Computed values

Eu₂I₂Te in R-3m, no. 166
functional: r2SCAN+rVV10
hole effective mass mh* in the (001) plane: 3.9 m_e
effective mass of holes in the c direction: 39 m_e